First-principles data

According to r2SCAN+U, Ca$_2$MnO$_4$ (No. 142) (at a temperature of 300 K) has a median mean free path (MFP) of heat-conducting phonons of 7.6 nm, a v$_{median}$ of heat-carrying phonons of 3.8 km/s and a median lifetime of heat-carrying phonons of 1.9 ps.